Calculations on the 121Sb Mössbauer spectrum of KSbSiS4 [P21/c] with r2SCAN+rVV10 yield a Sb Mössbauer isomer shift with respect to InSb of -6.73 mm/s, an eQV_zz(Sb) of 6.48 mm/s, a principal EFG component V_zz at the Sb site of -14.8 ×10²¹ V/m² and an antimony electric field gradient (EFG) asymmetry parameter of 0.09.